At the PET-OMat-S (machine-learned potential) level, Ta2WB6 (space group No. 166) (-2% uniaxial strain along [11-20]) shows a V/N of 9 Å3/atom.